Computed values

Y3ScO6 in Ia-3, Sc-site Zr by r²SCAN with HSE06 band edges (remark: further charges may be stable) -> zero-phonon line (ZPL) for hole capture at q = 0 4.51 eV, relaxation energy E_rel (hole capture, initial charge 0) 0.96 eV, mean energy of the phonons coupled to hole capture by a centre of charge 0 64 meV, lower limit on the Huang–Rhys factor for hole capture by a center of charge 0 15.0, classical barrier height Eb for nonradiative h⁺ capture at q = 0 3.26 eV, free-to-bound emission peak (radiative hole capture, initial q = 0) 3.55 eV
sinoite (Si2ON2), missing N atom by r²SCAN with HSE06 band edges (remark: further charges may be stable) -> zero-phonon energy for electron capture at a centre of charge +1 3.62 eV, reorganisation energy λ for electron capture by a centre of charge +1 1.42 eV, ⟨ħω⟩ (e⁻ capture, initial q = +1) 75 meV, HR factor S, lower limit (e⁻ capture, charge state +1) 18.9, classical energy barrier to non-radiative electron capture by the defect in charge state +1 0.85 eV, luminescence band maximum for radiative capture of an electron by the defect with charge +1 2.19 eV
MgZn2O3 in Imm2, O self-interstitial by r²SCAN with HSE06 band edges (remark: further charges may be stable) -> zero-phonon line (ZPL) for hole capture at q = -1 2.73 eV, relaxation energy E_rel (hole capture, initial charge -1) 1.38 eV, free-to-bound emission peak (radiative hole capture, initial q = -1) 1.35 eV, emission bandwidth at 300 K for hole capture by a center of charge -1 0.64 eV
Cd3ZnS4 in P-43m, Zn vacancy by r²SCAN with HSE06 band edges (remark: further charges may be stable) -> zero-phonon energy for electron capture at a centre of charge -1 1.17 eV, reorganisation energy λ for electron capture by a centre of charge -1 0.60 eV, ⟨ħω⟩ (e⁻ capture, initial q = -1) 17 meV, HR factor S, lower limit (e⁻ capture, charge state -1) 35.3, classical energy barrier to non-radiative electron capture by the defect in charge state -1 0.14 eV, luminescence band maximum for radiative capture of an electron by the defect with charge -1 0.57 eV